Simulation summary

## cubic SnGe3Se4 (Pm-3m)
r2SCAN+rVV10 results
unit-cell volume (8 atoms): 185.1 Å³
volume per atom: 23.13 Å³